Computed values

Cs(111)/hexagonal BN(0001) / r²SCAN+rVV10 with HSE06 band edges (remark: this method failed a lab check: a barrier's change between two metals on one substrate) / n-type Schottky barrier: 0.32 eV / p-type Schottky barrier: 5.19 eV